First-principles data

Calculations on RuY in contact with amorphous zirconia with r²SCAN (remark: a learned potential made the glass; this method failed a lab check: effective work function on HfO₂) yield an effective work function of 3.55 eV.

With r²SCAN, we obtain for Al3Co in contact with amorphous hafnium oxide (remark: a learned potential made the glass; this method failed a lab check: effective work function on HfO₂) an effective work function of 3.395 eV.